{"compound": "BiSTe", "space_group": "No. 12", "system": "hole carriers", "method": "HSE06 + spin-orbit coupling", "(S²σ/τ)_max at T = 300 K [×10¹⁰ W/(m K² s)]": 2.2, "(S²σ/τ)_max at T = 600 K [×10¹⁰ W/(m K² s)]": 6.6, "(S²σ/τ)_max at T = 900 K [×10¹⁰ W/(m K² s)]": 14}
{"compound": "Ca3NbN3", "space_group": "Cmcm", "method": "r2SCAN meta-GGA", "min. optical phonon freq. at Γ (imag. as negative) [cm⁻¹]": 32.96, "Tr(κL)/3 at 300 K [W/mK]": 6.312, "average lattice thermal conductivity of the isotopically pure crystal at 300 K [W/mK]": 6.346}